Calculated properties

Calculations on a (102) slab of ordered Hg0.5Zn0.5BeTe2 [I-4] with r²SCAN yield a surface formation energy of 0.30 J/m². Calculations on a freestanding sheet of CaMgP2Se6 with HSE yield a theoretical widest gap in the density of states around E_F of 3.100 eV and a theoretical energy separation between the highest filled and lowest empty states of 3.100 eV. Calculations on Ti2(SO4)3 [P-1] with HSE yield a magnitude of the largest Ti magnetic moment within atomic spheres of 0.73 Bohr magnetons. With GGA-PBEsol, we obtain for Pb3SiGe4 [Amm2] a Θ_D (elastic) of 187.1 K. Calculations on Bi2O5S [P1] with SevenNet-l3i5 (machine-learned potential) yield a Hill shear modulus of 27.08 GPa, a polycrystalline Young's modulus (Hill) of 66.03 GPa, a Poisson's ratio from the Hill-averaged bulk and shear moduli of 0.219, a longitudinal sound velocity v_l (polycrystalline) of 3.204 km/s, a polycrystalline transverse sound velocity of 1.922 km/s and a Θ_D (elastic) of 256.6 K. With r²SCAN, we obtain for As2Ga2K2O [C2/m] a m*_h,b of 0.20 m0, a m_h* (15° from a) of 3.8 m0 and a m_h at 15° to the (001) plane normal of 8.4 m0. With r2SCAN+rVV10, we obtain for Se3SnSr [Pnma] (at a temperature of 600 K) a v_median of heat carriers along the axis of largest κ of 1.4 km/s and a median phonon scattering time for heat-carrying modes in the direction of best heat conduction of 2.3 ps. With r2SCAN+rVV10 with HSE06 band edges, we obtain for P6_3/mmc InGaO3 (11-20) contacted by Fm-3m rhodium (100) (remark: this method failed a lab check: a barrier's change between two metals on one substrate) a Schottky barrier to the conduction band of 0.19 eV and a Schottky barrier to the valence band of 3.11 eV. With r2SCAN+U+rVV10, we obtain for Br2CoO2Sr2 [I4/mmm] a G of 34.8 GPa, a tensile modulus of 85.3 GPa, a Poisson's ratio σ of 0.22, a ρ_calc of 5.22 g/cc, a bulk modulus of elasticity of 38.6 GPa and an A_U of 2.2. Calculations on Al2GeS [I-42d] with r²SCAN yield a frequency of the lowest Γ-point optical mode (negative values denote imaginary frequencies) of 104.3 cm^-1. With vdW-DF-cx, we obtain for a (100) slab of Co2Fe2Ni [I4mm] (7.4 Å thick film) a density of electronic states g(E) within roughly 0.2 eV on either side of the Fermi level of 1.082 states/eV per atom, a degree of spin polarisation around E_F of -58.54 % and a maximum local spin moment of 2.937 Bohr magnetons. With r²SCAN, we obtain for Mg5Rh3 [I4/mmm] a nearest-neighbour bond length d(Mg–Rh) of 2.65 angstrom and a shortest Mg–Mg distance of 2.83 angstrom. With HSE06 with spin–orbit coupling, we obtain for valence-band holes in AgBaLaSeTe2 [Cmcm] a Seebeck coefficient α for a doping density of 1e+18/cm³ at 900 K of 632 μV K⁻¹, a Seebeck coefficient α for a doping density of 1e+19/cm³ at 900 K of 434 μV K⁻¹, a Seebeck coefficient α for a doping density of 1e+20/cm³ at 900 K of 243 μV K⁻¹ and a Seebeck coefficient α for a doping density of 1e+21/cm³ at 900 K of 88 μV K⁻¹. With Boltzmann equation in r2SCAN, we obtain for forsterite (Mg2O4Si) [Pnma] an off-diagonal fraction κ_OD/κ_L at room temperature (BTE, r2SCAN) of 5.00 % and an average relative linewidth ⟨Γ/ω⟩ at room temperature from the r2SCAN phonon Boltzmann equation of 1.20 %. With HSE, we obtain for Mn3Co2PtNi2 [Fmmm] (remark: doubtful: the cell isn't fully relaxed) a magnetic moment of 2.24 μ_B/atom. Calculations on In2OSc4 [I4/mmm] with r²SCAN yield an O quadrupolar coupling magnitude of 1.80 MHz and a highest NQR transition frequency for O of 0.541 MHz.